P3121 B2O3(01-11) on F-43m InP(110) / r²SCAN+rVV10 with HSE06 band edges / valence band offset (B2O3 relative to InP): -3.75 eV / conduction band offset (B2O3 relative to InP): 3.38 eV
B1 LiF(100)/zircon-type HfSiO4(100) stack / r²SCAN+rVV10 with HSE06 band edges / valence band offset (LiF relative to HfSiO4): -2.42 eV / conduction band offset (LiF relative to HfSiO4): 2.14 eV